Calculated properties

rhombohedral cadmium chloride (CdCl$_2$) in R$\bar{3}$m, #166, +2.4% [11$\bar{2}$0] uniaxial strain, lateral dimensions fixed; PET-MAD-S 1.6+D3(BJ) (machine-learned potential); softest optical mode frequency at q = 0 (negative if unstable): 128.3 cm-1
antifluorite lithium telluride in Fm$\bar{3}$m, #225; PET-OMAD-S (machine-learned potential); softest optical mode frequency at q = 0 (negative if unstable): 252.5 cm-1